PBEsol + SOC gives Hf4BiAsP2 (P-6m2) a superconducting temperature at other mu star (0.10) of 0.00 K and a superconducting temperature at other mu star (0.16) of 0.00 K.

r²SCAN gives Y3Ag4Ge4 (Immm) a superconducting temperature at other mu star (0.10) of 0.00 K and a superconducting temperature at other mu star (0.16) of 0.00 K.

r²SCAN predicts that Ta5Ge3 (I4/mcm) has a superconducting temperature at other mu star (0.10) of 1.3 K and a superconducting temperature at other mu star (0.16) of 0.32 K.

r²SCAN predicts that YRh2B2C (I4/mmm) has a superconducting temperature at other mu star (0.10) of 0.83 K and a superconducting temperature at other mu star (0.16) of 0.12 K.